formula, space group, method, result
Ba4Mo2TcO12, P63mc, r²SCAN+U, volume of the conventional unit cell (38 atoms) 536.9 Å³
stannite Cu2ZnGeSe4, I-42m, revPBE+D3, volume of the conventional unit cell (16 atoms) 340.2 Å³
BGe19Ir16, P1, r2SCAN, volume of the conventional unit cell 576.4 Å³; number of atoms in the cell 36
Ru3Zr5, P4/mmm, r2SCAN, volume of the conventional unit cell (Z = 1) 148.8 Å³
Ca2O4Si, C2/c, r2SCAN, volume of the conventional unit cell (Z = 4) 377.6 Å³
BaMg2Sb2, P-3m1, rev-vdW-DF2, volume of the conventional unit cell (5 atoms) 160.9 Å³
CePO4, P21/c, LAK, volume of the conventional unit cell 308.2 Å³; number of formula units Z 4; volume per atom 12.84 Å³
Au4Li4Pt, I4/mmm, PBEsol, volume of the conventional unit cell (18 atoms) 269.6 Å³
NdO6Ra2Ta, Fm-3m, r2SCAN, volume of the conventional unit cell 658.0 Å³; number of formula units Z 4; volume per atom 16.45 Å³
Be3Te4Zn, P-43m, SCAN0, volume of the conventional unit cell 189.1 Å³; number of atoms in the cell 8
CoIrLi2Si2Ti2, I-42d, r2SCAN, volume of the conventional unit cell 397.1 Å³; number of atoms in the cell 32
Gd2LuSbO7, Imma, r2SCAN, volume of the conventional unit cell 590.5 Å³; number of atoms in the cell 44; volume per atom 13.42 Å³
AgCaGaLa, F-43m, HSEsol, volume of the conventional unit cell 409.3 Å³; number of atoms in the cell 16; volume per atom 25.58 Å³
AgBaC2, P4/mmm, r2SCAN, volume of the conventional unit cell 77.10 Å³; number of formula units Z 1; volume per atom 19.27 Å³
Hf2O10Zr3, C2/m, SevenNet-0 (machine-learned potential), volume of the conventional unit cell 335.3 Å³; number of formula units Z 2; volume per atom 11.18 Å³
S3SbTl3, R3m, r2SCAN, "volume of the conventional unit cell (hexagonal axes, Z = 3) 609.4 Å³"